Calculated properties

Compound & Symmetry & Case & Method & Remark & Result \\
\hline
Ca3MnN3 & Cmcm & (010) surface, ending in Ca over 2 Ca & DFT (r2SCAN) & The ionisation energy lies outside the usual range, so it may be wrong & moment within spheres of topmost atoms (Mn) 1.62 μB \\
AgF$_{12}$Ta$_{2}$(001) slab & #2 & top layer F, then F and TaF & r2SCAN+rVV10 & - & moment within spheres of topmost atoms (Ag) 0.62 μB \\
Ba2RhO4 & I4/mmm & (001) surface, ending in O over Ba & DFT (r2SCAN) & - & moment within spheres of topmost atoms (Rh) 0.56 μB \\
B$_{2}$FeW$_{2}$(201) slab & #127 & top layer B, then W & DFT (r2SCAN) & - & moment within spheres of topmost atoms (Fe) 2.49 μB \\